Computed values

Fr2Se2 [Immm] by DFT-HSE06 -> calculated electronic band gap 2.00 eV